Calculations on MgLaGa2Al (I-4m2) with DFT-PBEsol yield a formation enthalpy of -0.50 eV atom⁻¹.

Calculations on Hf3Co8Cu (R3m) with DFT-r2SCAN yield a formation enthalpy of -0.24 eV atom⁻¹.